Calculated properties

Tl2ThSnS4 in P2/m, No. 10 by PBEsol → lowest Γ-point phonon frequency excluding acoustic modes (imaginary reported as negative) 29.58 cm⁻¹